formula; symmetry; method; result
Ir2CoNi; I-4m2; PET-OMat-S (machine-learned potential); "conventional cell volume 101.1 Å³; number of atoms in the cell 8"
CoAs (cobalt monoarsenide); P6₃mc; PBEsol; "conventional cell volume 57.01 Å³; number of atoms in the cell 4; volume per atom 14.25 Å³"
Cs₃Mn₂SnBr₉; P-3m1; r²SCAN+U+rVV10; "conventional cell volume (Z = 1) 500.4 Å³; volume per atom 33.36 Å³"
KNbSe₃; R3m; PBE; "conventional cell volume (hexagonal axes, 15 atoms) 419.9 Å³; volume per atom 28.00 Å³"